| compound | symmetry | method | remark | result |
|---|---|---|---|---|
| orthorhombic Be4Se3O | Amm2 | GFN1-xTB (tight binding) | - | unit-cell volume 248.4 Å³; number of atoms in the cell 16; volume per atom 15.53 Å³ |
| monoclinic Li4H8O4Br3Cl | Pm | MACE-MPA-0 (machine-learned potential) | - | cell volume 263.9 Å³; number of atoms in the cell 20 |
| tetragonal SnInPt2Ba2Ge4 | P4mm | DFT (PBEsol) | - | volume of the unit cell (10 atoms) 228.7 Å³; volume per atom 22.87 Å³ |
| Y2SnMoO8 | I-4 | r²SCAN-L | - | unit cell volume 300.2 Å³; number of formula units Z 2 |
| triclinic (VO)3(AsO4)2·2H2O | P-1 | r²SCAN+U | - | unit cell volume (44 atoms) 467.7 Å³; volume per atom 10.63 Å³ |
| tetragonal Sn10Ir4La5 | P4/mbm | r2SCAN meta-GGA | - | unit cell volume 951.1 Å³; number of atoms in the cell 38 |
| sphalerite (ZnS) | - | PET-MAD-S 1.6 (machine-learned potential) | - | unit cell volume (Z = 4) 156.6 Å³ |
| cubic IrNb3 | Pm-3n | r2SCAN meta-GGA | - | cell volume (Z = 2) 136.3 Å³; volume per atom 17.04 Å³ |
| rhombohedral GeBi2Se2Te2 | R-3m | SevenNet-l3i5 (machine-learned potential) | doubtful: it relaxed to a cell whose proportions differ from the given one's by over 8% | volume of the conventional unit cell (hexagonal axes) 630.0 Å³; number of formula units Z 3; volume per atom 30.00 Å³ |
| orthorhombic VTaZn3O8 | Cmc2_1 | HSE06 hybrid DFT | - | cell volume 613.2 Å³; number of atoms in the cell 52 |
| trigonal Ga3P2As | P3m1 | PET-OMat-S (machine-learned potential) | - | conventional cell volume 130.9 Å³; number of formula units Z 1 |
| zinc-blende TaC | - | DFT (PBEsol) | - | cell volume V 110.3 Å³; number of formula units Z 4 |
| hexagonal CuNiSr2 | P6_3/mmc | r²SCAN+rVV10 | - | volume of the unit cell 235.2 Å³; number of formula units Z 2 |
| tetragonal Sn3Ca4O10 | I4/mmm | SevenNet-0 (machine-learned potential) | - | unit cell volume (34 atoms) 467.0 Å³ |
| Li14Tc2N9 | P-3 | r2SCAN meta-GGA | - | unit-cell volume 252.0 Å³; number of atoms in the cell 25; volume per atom 10.08 Å³ |
| hexagonal PuY7B16 | P6/mmm | r2SCAN meta-GGA | - | unit-cell volume 292.1 Å³; number of formula units Z 1 |
| orthorhombic RhMn3 | Immm | r2SCAN meta-GGA | - | unit cell volume 112.2 Å³; number of formula units Z 2; volume per atom 14.02 Å³ |
| tetragonal Al2Tc4Nb3 | I4/mmm | r2SCAN meta-GGA | - | cell volume V (Z = 2) 277.2 Å³ |
| tetragonal Al4CuTi5 | P4/mmm | PET-OMat-S (machine-learned potential) | - | cell volume V (10 atoms) 158.4 Å³; volume per atom 15.84 Å³ |
| B1 GaP | - | DFT (PBEsol) | - | unit cell volume (8 atoms) 131.8 Å³; volume per atom 16.48 Å³ |
| tetragonal Ga2Ni2NbTa | P-4m2 | DFT-LDA | - | conventional cell volume 89.31 Å³; number of formula units Z 1 |
| hexagonal GaNb4C2P | P-6m2 | PET-OMAD-S (machine-learned potential) | - | volume of the conventional unit cell 110.6 Å³; number of atoms in the cell 8 |
| monoclinic Zn4CuAg | C2/m | PET-OMat-S (machine-learned potential) | - | unit cell volume 175.9 Å³; number of atoms in the cell 12 |
| rhombohedral InAgS2 | R-3m | r²SCAN+rVV10 | - | unit cell volume (hexagonal axes) 235.8 Å³; number of atoms in the cell 12 |